Simulation summary

Ba2ZnV2O8 (space group #14) was studied in r2SCANh, where its a-axis length equals 7.931 Å, its cell parameter along the b axis equals 16.173 Å, its length of lattice vector c equals 6.140 Å and its angle β between lattice vectors a and c equals 90.44 °.

Y3Ni4In2 (space group #12) was studied in r2SCAN, where its resistivity × MFP, worst axis equals 28.7 ×10⁻¹⁶ Ω m².

Within r2SCAN, CaPd2Pt3 (space group P6/mmm) is found to have an elastic stiffness C11 of 262 GPa, an elastic stiffness C12 of 115 GPa, an elastic stiffness C13 of 106 GPa, an elastic stiffness C33 of 316 GPa and an elastic stiffness C44 of 63.0 GPa.

Ta2TiO6(001) (space group #136) (17.8 Å film) was studied in PBEsol, where its work function equals 3.54 eV.

Within PET-MAD, in a cluster expansion on structures that the potential relaxed and DFT didn't, LiSn2Te3 (space group #71) (pair: Li Sn) (remark: not scaled to DFT) is found to have a degree of antisite disorder at T = 1000 K from an ML-potential cluster expansion rescaled to DFT of 66.7 % and an ordering energy ΔE_ord (CE of a machine-learned interatomic potential, with scaling to DFT) of 5 meV/atom.

As measured, Bi2Te3 (R-3m) has a band gap of 0.15 eV (0 K). Bi2Te3 (space group #70) was studied in HSE06, where its calculated band gap Eg equals 0.59 eV.

Within r2SCAN+rVV10, the delafossite PtCoO2(0001)/fcc aluminum(111) interface is found to have a W_sep of 7.04 J m⁻², a minimum atom–atom distance between film and substrate of 2.50 Å and a work function of PtCoO2 minus that of Al of 1.18 eV.

Nb2BAs (space group #194) was studied in HSE06, where its volume equals 14.6 Å³ per atom.

Ga5P3Se2S (space group #25) (at 600 K) was studied in r2SCAN, where its κL along a equals 11 W/m-K, its lattice thermal conductivity along the b axis equals 5.1 W/m-K and its κL along c equals 6.5 W/m-K.

Within r2SCAN, Nb2V3Ge (space group #194) is found to have a NN V–V separation of 2.39 Å, a V–Ge nearest-neighbor distance of 2.59 Å and a Nb–Ge nearest-neighbor distance of 2.90 Å.

Y5SbBi4 (space group #87) was studied in r2SCAN, where its volume equals 31.2 Å³ per atom.

Within r2SCAN with HSE06 band edges, Pd5B2 on AlN(000-1) (remark: this method failed its lab check) is found to have an electron barrier height of 2.58 eV and a hole barrier height of 3.03 eV.